AgAsMoO6 in P212121, orthorhombic by DFT (r2SCAN) => VB1–VB2 splitting 0.00 eV
Ti2Mn3Ru in P63/mmc, 99Ru Mössbauer spectrum by DFT (r2SCAN) => Ru Mössbauer shift δ (w.r.t. Ru metal) 0.22 mm/s, eQV_zz(Ru) -0.24 mm/s, V_zz at the Ru nucleus -3.13 ×10²¹ V/m², ruthenium electric field gradient (EFG) asymmetry parameter 0.17
C2Mn2Y in Fddd, orthorhombic by DFT (r2SCAN) => V_zz at the C nucleus -1.62 ×10²¹ V/m², carbon electric field gradient (EFG) asymmetry parameter 0.91
Ag2ZnO2 in P21/c by Boltzmann equation in r2SCAN => coherence fraction κ_C/(κ_P + κ_C) at 300 K from r2SCAN BTE calculations 13.00 %, κ_L,max/κ_L,min at 300 K (r2SCAN, BTE) 1.67, minimum principal component of κ_ph(300 K) from the BTE at the r²SCAN level 1.71 W/mK, mean ratio of phonon line width to phonon frequency at 300 K (DFT-BTE, r2SCAN) 2.50 %, Tr(κ_L)/3 at 300 K from DFT (r2SCAN) and the Boltzmann transport equation 2.24 W/mK
AgAuCs2H6 in I4/mmm, tetragonal by DFT (r2SCAN) => hole effective mass in the ab plane 0.51 mₑ, hole effective mass along [001] 1.8 mₑ
BRhRu2Zr in P4/mmm, tetragonal by DFT (r2SCAN) => Zr 4d PDOS at E_F (states/eV/Zr atom) 0.052, Ru 4d PDOS at E_F (states/eV/Ru atom) 0.60, Rh 4d PDOS at E_F (states/eV/Rh atom) 0.31, B 2p PDOS at E_F (states/eV/B atom) 0.015
As2Be2Mn2Te10Zn9 in P42/nmc, tetragonal by r2SCAN+rVV10 => net magnetic moment μ 0.00 Bohr magnetons per atom
CeLi3Se6Y2 in C2/m, monoclinic by hybrid DFT (HSE06) => theoretical smallest direct gap 2.87 eV